[DFT-r2SCAN] KTe3O6F (R-3): root mean square atomic displacement (F, ∥ c, 298 K) = 0.165 Å, square root of the mean-square displacement (MSD) of F along an axis normal to c at 298 K = 0.150 Å
[r2SCAN+U] Ba3Sn2MoO9 (#12): rms displacement of Mo along the a axis at 298 K = 0.050 Å, root mean square displacement (RMSD) of Mo along the crystallographic b axis at 298 K = 0.051 Å, root mean square atomic displacement (Mo, ∥ c, 298 K) = 0.051 Å, rms displacement of O along the a axis at 298 K = 0.089 Å, root mean square displacement (RMSD) of O along the crystallographic b axis at 298 K = 0.088 Å, root mean square atomic displacement (O, ∥ c, 298 K) = 0.088 Å